formula	symmetry	system	functional	remark	theoretical VBM–CBM gap [eV]	experiment
CoO3Rb3	P63/m	-	HSE06 hybrid DFT	-	3.21	-
PaFe2	P63/mmc	-	r2SCAN meta-GGA	-	0.00	-
In2Se3 (indium(III) selenide)	I41/amd	-	HSE06 hybrid DFT	-	1.04	In2Se3 (α): band gap 1.2 eV
CaNpO2(SeO3)2	P-1	-	r2SCAN meta-GGA	-	1.31	-
BrClH2O2PbSr	P3m1	-0.8% uniaxial strain along [11-20]	HSE06 hybrid DFT	-	4.09	-
ordered Ga0.25Al0.75P0.5Sb0.5	Amm2	-3% uniaxial strain along [001], other dimensions held	DD-RSH-CAM	-	1.13	-
F2I2O6S2	P212121	-	HSE06 hybrid DFT	-	3.16	-
Al3Ga2InN6	Cm	+1.5% biaxial strain in the (001) plane	HSEsol	-	3.45	-
HfSnS2Te2	P3m1	-	HSE06+D3(BJ)	-	0.00	-
Ba4OSb2	I4mm	-	HSE06 hybrid DFT	-	1.17	-
ordered CsMg0.5Zn0.5Sb	Ibam	-	r²SCAN+rVV10	-	0.28	-
ScSeTe	P-1	-	QSGW	-	1.17	-
zinc-blende ScN	F-43m	-	HSE06 hybrid DFT	-	3.64	ScN (Fm-3m): band gap 0.9 eV
Ni2Si (dinickel silicide)	P-62m	-	r2SCAN meta-GGA	-	0.00	Ni2Si (Pnma): band gap 0 eV (metallic, no gap)
CrFe4Rh	F-43m	-	r2SCAN meta-GGA	-	0.00	-
CsCuTe3	C2/c	-	HSE06 hybrid DFT	-	0.88	-
Al2Ir2Mn2TaZr	P-4m2	-	r2SCAN meta-GGA	-	0.00	-
LiTa3O8	C2/c	-	r2SCAN meta-GGA	-	3.93	-
BiBr3Sr3	Pm-3m	-	HSE06 hybrid DFT	-	2.18	-
YLuV2Se8	I-4	+1.5% biaxial strain in the (001) plane, other dimensions held	HSE12	-	1.19	-
ordered In0.125Ga0.875Te0.375Se0.625	P3m1	+1.5% biaxial strain in the (0001) plane	DFT-LDA	doubtful: the gap is so narrow that the bands may be crossed or inverted	0.03	-
NiRh2Pt6	C2/m	-	HSE06 hybrid DFT	-	0.00	-
LaCoNiGa5	C2	-	HSE12	-	0.00	-
ordered BiGaS0.5Te2.5	R3m	-	rVV10	-	0.00	-
CuK5Sb2	R-3m	-	sX-LDA	-	0.88	-
Y6ZnSe4	Cmcm	-	HSE06 hybrid DFT	-	0.00	-
RuS8Ti4	C2/m	-	HSE06 hybrid DFT	-	0.00	-
GeIn2MgN4	I-42m	-1.5% biaxial strain in the (100) plane, other dimensions held	DFT-LDA	-	1.06	-
CaN2Ti	I41/amd	-	r2SCAN meta-GGA	-	0.00	-
AgMg2AlS4	Pmn21	-	r²SCAN+rVV10	-	3.16	-
HfPbRb2Te4	P2/m	-	HSE06 hybrid DFT	-	0.90	-
FMnO3Sr2	P4/nmm	-	HSE06 hybrid DFT	-	2.79	-